Computed values

Formula & Symmetry & System & Functional & Remark & Relaxation energy (electron capture at charge 0) [eV] & Mean phonon energy (electron capture at charge 0) [meV] & Lower bound on the Huang Rhys factor (electron capture at charge 0) \\
\hline
Bi1 Cu1 O2 & P21/m & antisite Cu on the Bi sublattice (CuBi) & r2SCAN+rVV10 with HSE06 band edges & further charges may be stable & 0.32 & 53 & 6.1 \\